{"compound": "LaPdCuZn", "space_group": "No. 160", "system": "biaxial ε_∥ = -1.2%, (11-20) plane", "method": "r2SCAN+D3(BJ)-ATM+SOC", "electronic density of states near the Fermi level (within about 0.2 eV) [states/eV per atom]": 0.557, "average Fermi velocity [10⁵ m/s]": 5.171, "strain energy [meV atom⁻¹]": 2.155, "⟨σ_∥⟩ (tension positive) [GPa]": -1.554}
{"compound": "GdB12", "space_group": "No. 225", "system": "(111)-oriented surface, outermost layer 3 B, subsurface Gd", "method": "r2SCAN", "WF [eV]": 4.57}
{"compound": "SrRh6SiAs3", "space_group": "No. 187", "method": "r2SCAN", "number of electrons in occupied 4p states per As atom": 3.5, "occupied As 4p band center relative to the Fermi level [eV]": -4.66}
{"compound": "K2NbVS4", "space_group": "No. 187", "method": "r2SCAN", "cell volume per atom [Å³/atom]": 19.4}
{"compound": "ZrTaZn6", "space_group": "No. 123", "method": "r2SCAN", "Zr-site V_zz [×10²¹ V/m²]": 2.19, "EFG asymmetry parameter η at the Zr site": 0.00, "abs(C_Q) for Zr [MHz]": 9.30, "highest nuclear quadrupole resonance frequency of zirconium [MHz]": 2.79, "Ta-site V_zz [×10²¹ V/m²]": -8.58, "EFG asymmetry parameter η at the Ta site": 0.00}
{"compound": "NiP4", "space_group": "C2/m", "method": "r2SCAN", "modulus of rigidity (G) [GPa]": 28.1, "Young's modulus of elasticity [GPa]": 77.7, "Poisson's ratio ν": 0.38, "crystal density [g/cm3]": 3.91, "B [GPa]": 109, "universal elastic anisotropy (A_U)": 13}
{"compound": "InSnBi2", "space_group": "Fm-3m", "method": "r2SCAN+rVV10", "dip position in the reflection spectrum [nm]": 550, "R at the reflectance dip [%]": 70}
{"compound": "LiSr3In2", "space_group": "P-3m1", "method": "r2SCAN", "mean Bader atomic volume of lithium [Å^3]": 5.4, "mean Bader atomic volume of strontium [Å^3]": 24.1, "mean Bader atomic volume of indium [Å^3]": 63.8}
{"compound": "ordered Sc0.2In0.8N", "system": "(100)-oriented slab, ≈7-Å-thick layer, film plane {310} in the underlying cubic frame, outermost In exchanged for Y", "method": "r2SCAN", "computed band gap [eV]": 0.64}
{"compound": "ordered In0.4Al0.6N", "space_group": "No. 160", "method": "r2SCAN+D4", "computed band gap [eV]": 1.40}
{"compound": "C10H14O3", "space_group": "No. 4", "method": "r2SCAN+rVV10", "band gap pressure coefficient [meV/GPa]": -96.4, "computed bandgap volume deformation potential α_V [eV]": 1.14, "computed slope of the minimum direct gap vs. ln(V/V_0) [eV]": 1.14, "B [GPa]": 11.8}
{"compound": "Pd8TeSe2", "space_group": "No. 12", "method": "r2SCAN", "unscreened intraband plasma energy [eV]": 3.49, "lowest principal unscreened plasma frequency [eV]": 2.56, "plasmonic quality factor −ε_1/ε_2 at 633 nm": 0.18, "solar absorptivity of the opaque material [%]": 42, "T_vis of a 10 nm film [%]": 28, "hyperbolic window width [eV]": 0.00}
{"compound": "CuBe2GaSe4", "space_group": "No. 121", "system": "(110)-oriented surface, outermost layer CuGaSe2, subsurface Be2Se2, from the bulk band edges", "method": "r2SCAN", "surface electron affinity χ [eV]": 3.26}
{"compound": "anorpiment (As2S3)", "space_group": "No. 2", "system": "S-on-As antisite defect, Wyckoff site 2i, x = 0.19, y = 0.83, z = 0.16", "method": "HSE06", "remark": "further charges may be stable", "(+1/-1) CTL above the VBM [eV]": 1.10, "(+1/-1) CTL below the CBM [eV]": 1.53}
{"compound": "CaPd4In3", "space_group": "No. 123", "method": "r2SCAN", "interband contribution to ε_2 at 0.5 eV": 38, "interband contribution to ε_2 at 0.75 eV": 20, "interband contribution to ε_2 at 1 eV": 8.6, "interband contribution to ε_2 at 1.25 eV": 5.7, "interband contribution to ε_2 at 1.5 eV": 4.7, "interband contribution to ε_2 at 2 eV": 10}
{"compound": "NaLi2AgI4", "space_group": "No. 121", "method": "r2SCAN+SOC", "cell volume per atom [Å³/atom]": 36.3}
{"compound": "Cs5SrBr6", "space_group": "C2/m", "method": "r2SCAN+rVV10", "formation energy from the elements [eV atom⁻¹]": -1.94}
{"compound": "Mn2C", "space_group": "No. 162", "system": "(11-22)-oriented surface", "method": "r2SCAN", "WF [eV]": 4.07}
{"compound": "cubic ZnS(110)/rhombohedral KTbS2(10-14) heterointerface, fit 2", "method": "r2SCAN+rVV10 with HSE06 band edges", "remark": "4f levels left out", "valence band lineup (ZnS measured from KTbS2) [eV]": -0.432, "conduction band lineup (ZnS measured from KTbS2) [eV]": -0.168}
{"compound": "K2IrTe3O12", "space_group": "No. 12", "method": "r2SCAN shifted to the HSE06 gap", "static index of refraction (electronic only)": 2.06, "ε_inf": 4.24, "index of refraction n for 589 nm light": 2.22, "long-wavelength birefringence": 0.210, "birefringence value (Δn) at λ = 589 nm": 0.404, "energy at which direct absorption first reaches 1 per micrometre [eV]": 1.93}
{"compound": "NaMgBi", "space_group": "No. 129", "method": "HSE06", "computed E_g^dir [eV]": 0.74, "computed E_g^SOC [eV]": 0.12, "computed direct band gap with SOC [eV]": 0.12}
{"compound": "CdxMn1−xSe (x = 0.75)", "space_group": "No. 186", "system": "configurationally random alloy", "method": "r2SCAN+rVV10", "crystal density [g/cm3]": 5.35, "excess volume over the linear Vegard interpolation between end members [%]": 0.1}
{"compound": "NaAcCoO4", "space_group": "No. 11", "method": "HSE06", "computed band gap [eV]": 3.15}
{"compound": "MnPd3Au12", "space_group": "No. 123", "method": "r2SCAN", "partial DOS of Mn 3d states at E_F per eV and Mn atom": 0.26, "partial DOS of Pd 4d states at E_F per eV and Pd atom": 0.24, "partial DOS of Au 5d states at E_F per eV and Au atom": 0.13}
{"compound": "Rb2Al2PbSn", "space_group": "P4mm", "method": "r2SCAN", "cell volume per atom [Å³/atom]": 33.0}
{"compound": "Rb2ZnNiF6", "space_group": "No. 225", "method": "r2SCAN+U", "number of electrons in occupied 2p states per F atom": 5.8, "occupied F 2p band center relative to the valence band maximum [eV]": -2.61}
{"compound": "LiBaNb2O6F", "space_group": "No. 119", "method": "r2SCAN", "d_NN(Nb–O) [Å]": 1.76, "d_NN(Li–O) [Å]": 2.11, "d_NN(Nb–F) [Å]": 2.58, "d_NN(Ba–F) [Å]": 2.73}
{"compound": "C26H8F4N4S2", "space_group": "No. 14", "method": "sX-LDA", "computed lowest direct band-gap energy E_dir [eV]": 0.472}
{"compound": "HfTeSe", "space_group": "No. 156", "method": "optB86b-vdW", "cell volume per atom [Å³/atom]": 27.4}
{"compound": "BeZn3S4", "space_group": "No. 121", "method": "MACE-MPA-0 (machine-learned potential)", "G_VRH [GPa]": 38.70, "VRH-averaged elastic modulus E [GPa]": 99.42, "elastic stiffness coefficient c11 [GPa]": 108.5, "elastic stiffness coefficient c12 [GPa]": 61.03, "elastic stiffness coefficient c13 [GPa]": 61.60, "elastic stiffness coefficient c33 [GPa]": 106.6}
{"compound": "h-BN", "system": "under uniaxial strain of -0.5% in the [11-20] direction", "method": "HSE06+BSE", "binding energy E_b of the lowest-energy direct exciton [eV]": 0.810, "energy of the first bright exciton [eV]": 5.213, "index of refraction at 589 nm (excitons included)": 2.185, "observed": "unstrained BN (hBN, P63/mmc): exciton binding energy = 149 meV (single crystal, optical absorption and cathodoluminescence); unstrained BN (hexagonal, P63/mmc): refractive index = 1.8"}
{"compound": "PtP2O7", "space_group": "No. 2", "method": "r2SCAN", "mean net atomic charge of Pt from Bader analysis [e]": 1.87, "mean net atomic charge of P from Bader analysis [e]": 3.88, "mean net atomic charge of O from Bader analysis [e]": -1.37}